Simulation summary

Crystal  Symmetry  System  Method  Phonon frequency below which 50% of the heat is carried for a grain size of 100 nm [1/cm]  Phonon frequency below which 90% of the heat is carried for a grain size of 100 nm [1/cm]
hexagonal Gd₃CuSiS₇  #173  300 K  r2SCAN  44  115